Simulation summary

cubic CoMo intermetallic (space group Pm-3m)
functional: PBE
remark: another spin order may be lower
total magnetic moment: 1.96 μB per formula unit